Simulation summary

At the r2SCAN level, Y4NiBi in P21/m shows an E_hull of 51 meV atom⁻¹, an E_coh of 4.38 eV atom⁻¹, a density of states at the Fermi energy of 0.59 per eV per atom, a bare linear specific-heat coefficient γ_b of 8.28 mJ/(mol K²), a calculated density of 6.22 g/cm^3 and a ΔH_f (incl. SOC) of -0.470 eV atom⁻¹.
At the r2SCAN level, Au2Pd3V in C2/m shows an E_hull of 49 meV atom⁻¹, an E_coh of 4.13 eV atom⁻¹, a density of states at the Fermi energy of 0.56 per eV per atom, a bare linear specific-heat coefficient γ_b of 7.92 mJ/(mol K²), a calculated density of 13.48 g/cm^3 and a ΔH_f (incl. SOC) of -0.171 eV atom⁻¹.
At the r2SCAN level, Pd2Ta in Immm shows an E_hull of 0.0 meV atom⁻¹, an E_coh of 5.84 eV atom⁻¹, a density of states at the Fermi energy of 0.57 per eV per atom, a bare linear specific-heat coefficient γ_b of 4.02 mJ/(mol K²), a calculated density of 14.03 g/cm^3 and a ΔH_f (incl. SOC) of -0.455 eV atom⁻¹.
At the r2SCAN level, Pd5Rh2La4 in P2/m shows an E_hull of 42 meV atom⁻¹, an E_coh of 5.08 eV atom⁻¹, a density of states at the Fermi energy of 0.34 per eV per atom, a bare linear specific-heat coefficient γ_b of 8.8 mJ/(mol K²) and a calculated density of 8.91 g/cm^3.
According to r2SCAN, Nb3Ta4Ti4 in C2/m has an E_hull of 43 meV atom⁻¹, an E_coh of 6.31 eV atom⁻¹, a density of states at the Fermi energy of 1.25 per eV per atom, a bare linear specific-heat coefficient γ_b of 32.5 mJ/(mol K²), a calculated density of 10.17 g/cm^3 and a ΔH_f (incl. SOC) of 0.036 eV atom⁻¹.
At the r2SCAN level, Pt5Sc in Cmmm shows an E_hull of 6 meV atom⁻¹, an E_coh of 6.16 eV atom⁻¹, a density of states at the Fermi energy of 0.95 per eV per atom, a bare linear specific-heat coefficient γ_b of 13.38 mJ/(mol K²), a calculated density of 18.06 g/cm^3 and a ΔH_f (incl. SOC) of -0.723 eV atom⁻¹.
According to r2SCAN, ordered MgHf0.5Ti0.5 in R3m has an E_hull of 84 meV atom⁻¹, an E_coh of 3.54 eV atom⁻¹, a density of states at the Fermi energy of 0.49 per eV per atom, a bare linear specific-heat coefficient γ_b of 2.30 mJ/(mol K²), a calculated density of 5.41 g/cm^3 and a ΔH_f (incl. SOC) of 0.074 eV atom⁻¹.
At the r2SCAN level, Pd3ScY2 in P-3m1 shows an E_hull of 44 meV atom⁻¹, an E_coh of 4.97 eV atom⁻¹, a density of states at the Fermi energy of 0.60 per eV per atom, a bare linear specific-heat coefficient γ_b of 8.46 mJ/(mol K²) and a calculated density of 7.39 g/cm^3.
At the r2SCAN level, Ti5Rh4Ir in P4/mmm shows an E_hull of 24 meV atom⁻¹, an E_coh of 6.05 eV atom⁻¹, a density of states at the Fermi energy of 0.86 per eV per atom, a bare linear specific-heat coefficient γ_b of 20.2 mJ/(mol K²), a calculated density of 9.48 g/cm^3 and a ΔH_f (incl. SOC) of -0.819 eV atom⁻¹.
At the r2SCAN level, In4Ag2EuNa in Amm2 shows an E_hull of 17 meV atom⁻¹, an E_coh of 2.65 eV atom⁻¹, a density of states at the Fermi energy of 0.42 per eV per atom, a bare linear specific-heat coefficient γ_b of 7.92 mJ/(mol K²) and a calculated density of 7.24 g/cm^3.
At the r2SCAN level, IrNiLa2B2N2 in P-4m2 shows an E_hull of 0.0 meV atom⁻¹, an E_coh of 6.38 eV atom⁻¹, a density of states at the Fermi energy of 0.26 per eV per atom, a bare linear specific-heat coefficient γ_b of 4.96 mJ/(mol K²), a calculated density of 8.88 g/cm^3 and a ΔH_f (incl. SOC) of -1.176 eV atom⁻¹.
According to r2SCAN, ordered In0.5Ga0.5Sn2 in Immm has an E_hull of 172 meV atom⁻¹, an E_coh of 2.87 eV atom⁻¹, a density of states at the Fermi energy of 0.43 per eV per atom, a bare linear specific-heat coefficient γ_b of 3.03 mJ/(mol K²), a calculated density of 7.02 g/cm^3 and a ΔH_f (incl. SOC) of 0.176 eV atom⁻¹.